First-principles data

Compound	Symmetry	Case	Method	Mean density of states in a window of roughly ±0.4 eV centred on EF [states/eV per atom]	Near-EF spin polarization [%]	net spin magnetic moment per cell [Bohr magnetons]	Maximum site-projected spin moment [Bohr magnetons]
Ca2Pt3Cu	R-3m	Co substituting for Cu, 1 in 4	HISS	0.371	-1.08	2.25	2.031